* rhombohedral CrNbN₂ (space group R3̄m): revPBE (remark: another spin order may be lower) net moment 1.97 μB/formula unit
* CsAuTe (space group Pmma): HSEsol net moment 0.00 μB/formula unit